{"compound": "Cu11Mn13O32", "space_group": "C2/m", "method": "r2SCAN+U", "remark": "without scattering by electrons or spins", "κl,avg (300 K, isotopically pure, BTE, r²SCAN+U) [W m⁻¹ K⁻¹]": 4.65}